{"formula": "orthorhombic LaNi₂In₅", "sg": "#71", "xc": "r2SCAN", "hull distance [meV atom⁻¹]": 41, "E_coh per atom [eV atom⁻¹]": 3.54, "density of states at the Fermi energy [per eV per atom]": 0.35, "Sommerfeld parameter γ from the bare DOS at EF [mJ/(mol K²)]": 6.72, "density ρ [g/cm^3]": 8.02}
{"formula": "cubic Y₄PtGa₁₂", "sg": "#229", "xc": "r2SCAN", "hull distance [meV atom⁻¹]": 0.0, "E_coh per atom [eV atom⁻¹]": 3.98, "density of states at the Fermi energy [per eV per atom]": 0.19, "Sommerfeld parameter γ from the bare DOS at EF [mJ/(mol K²)]": 7.7, "density ρ [g/cm^3]": 7.31, "SOC-corrected formation energy [eV atom⁻¹]": -0.669}
{"formula": "VMnRu", "sg": "P3m1", "xc": "r2SCAN", "hull distance [meV atom⁻¹]": 43, "E_coh per atom [eV atom⁻¹]": 4.97, "density of states at the Fermi energy [per eV per atom]": 0.58, "Sommerfeld parameter γ from the bare DOS at EF [mJ/(mol K²)]": 4.11, "density ρ [g/cm^3]": 8.52}
{"formula": "tetragonal LaAuIn₆", "sg": "#123", "xc": "r2SCAN", "hull distance [meV atom⁻¹]": 63, "E_coh per atom [eV atom⁻¹]": 3.08, "density of states at the Fermi energy [per eV per atom]": 0.26, "Sommerfeld parameter γ from the bare DOS at EF [mJ/(mol K²)]": 4.88, "density ρ [g/cm^3]": 8.12, "SOC-corrected formation energy [eV atom⁻¹]": -0.366}
{"formula": "orthorhombic Zr₄Co₃Ni", "sg": "#25", "xc": "r2SCAN", "hull distance [meV atom⁻¹]": 78, "E_coh per atom [eV atom⁻¹]": 5.47, "density of states at the Fermi energy [per eV per atom]": 0.77, "Sommerfeld parameter γ from the bare DOS at EF [mJ/(mol K²)]": 14.48, "density ρ [g/cm^3]": 7.61}
{"formula": "Ta5Ru4Rh", "sg": "P4/mmm", "xc": "r2SCAN", "hull distance [meV atom⁻¹]": 75, "E_coh per atom [eV atom⁻¹]": 7.41, "density of states at the Fermi energy [per eV per atom]": 0.76, "Sommerfeld parameter γ from the bare DOS at EF [mJ/(mol K²)]": 18.0, "density ρ [g/cm^3]": 14.84, "SOC-corrected formation energy [eV atom⁻¹]": -0.381}
{"formula": "tetragonal Zr₅Fe₄Ir", "sg": "#123", "xc": "r2SCAN", "hull distance [meV atom⁻¹]": 127, "E_coh per atom [eV atom⁻¹]": 5.65, "density of states at the Fermi energy [per eV per atom]": 0.73, "Sommerfeld parameter γ from the bare DOS at EF [mJ/(mol K²)]": 17.3, "density ρ [g/cm^3]": 8.57, "SOC-corrected formation energy [eV atom⁻¹]": -0.222}
{"formula": "orthorhombic Zr₂Cr₃Ru", "sg": "#63", "xc": "r2SCAN", "hull distance [meV atom⁻¹]": 145, "E_coh per atom [eV atom⁻¹]": 4.78, "density of states at the Fermi energy [per eV per atom]": 0.63, "Sommerfeld parameter γ from the bare DOS at EF [mJ/(mol K²)]": 9.00, "density ρ [g/cm^3]": 7.46}